Simulation summary

r2SCAN+DMFT at 600 K with a fixed double counting gives CuAu-type PtNi (double counting: fixed, kelvin: 600, wavelength: 300) an E_g from paramagnetic DMFT optics of 0.0 eV, a 300 nm optical reflectivity within DMFT of 53 %, an α(300 nm) from DMFT of 105.3 per μm, a conductivity spectral weight from 0 to 0.5 eV in DMFT, normalised to its band-theory value of 81 %, a DMFT-calculated solar-weighted absorptance of the optically smooth metal of 25 % and a T_vis of a 10 nm metal film from DMFT of 20 %. As measured, Pt0.5Ni0.5 (alloy, disordered fcc, Fm-3m) has a band gap of 0 eV (a metal, no gap).